| crystal | space group | theory | result |
|---|---|---|---|
| tetragonal AgNbHf | P4/nmm | MACE-MPA-0 (machine-learned potential) | conventional cell volume 114.9 Å³; number of atoms in the cell 6; volume per atom 19.15 Å³ |
| monoclinic Sc5O2 | C2/c | r2SCAN meta-GGA | unit cell volume (28 atoms) 467.9 Å³; volume per atom 16.71 Å³ |
| monoclinic WCs2O2F4 | C2/m | r2SCANh | unit cell volume 342.9 Å³; number of atoms in the cell 18 |
| monoclinic BaSbS2F | P2_1/c | rVV10 | cell volume 516.5 Å³; number of formula units Z 4 |
| cubic Mn3CaO4 | Pm-3m | r2SCAN+U | conventional cell volume 93.12 Å³; number of atoms in the cell 8 |
| tetragonal V2Hf6Sr4Ba3As2O17 | I4/mmm | r2SCAN meta-GGA | conventional cell volume 1033 Å³; number of atoms in the cell 68 |
| monoclinic AuRbKBr3Cl | Pm | SevenNet-l3i5 (machine-learned potential) | volume of the conventional unit cell 265.1 Å³; number of atoms in the cell 7; volume per atom 37.86 Å³ |
| Au2Cu2Al3InTe8 | C2 | PET-OMat-S (machine-learned potential) | unit cell volume (32 atoms) 967.1 Å³ |
| tetragonal VTiSi | P4/nmm | r2SCAN meta-GGA | volume of the unit cell 86.16 Å³; number of formula units Z 2; volume per atom 14.36 Å³ |
| tetragonal hafnium(IV) silicate | P-4m2 | SevenNet-l3i5 (machine-learned potential) | cell volume V 61.90 Å³; number of atoms in the cell 6 |
| Cs2Pb2Cl3Br3 | P-4m2 | PET-MAD-S 1.6 (machine-learned potential) | unit-cell volume 392.7 Å³; number of formula units Z 1 |
| KGaSn2O6 | C2/m | r2SCAN meta-GGA | volume of the conventional unit cell 562.0 Å³; number of atoms in the cell 40 |
| GaBi | R-3m | PET-MAD-S 1.6 (machine-learned potential) | unit cell volume (hexagonal axes) 159.5 Å³; number of atoms in the cell 6; volume per atom 26.58 Å³ |
| trigonal Al2FeHf4O | P-3m1 | SevenNet-0 (machine-learned potential) | volume of the conventional unit cell 137.3 Å³; number of atoms in the cell 8 |
| monoclinic C22H18Br2N2O8 | C2/m | r2SCAN+rVV10 | unit cell volume 1054 Å³; number of formula units Z 2; volume per atom 10.13 Å³ |
| Ta3V2 | I4/mmm | DFT (PBEsol) | cell volume 158.1 Å³; number of atoms in the cell 10 |